DFT results

SrCa2Se3 in P-3m1 by r²SCAN+rVV10 -> conventional cell volume (6 atoms) 163.6 Å³